Simulation summary

r2SCAN+rVV10 run on BiLi2SbSe2S2 (space group R-3m) finished: magnetic moment = 0.00 μB/atom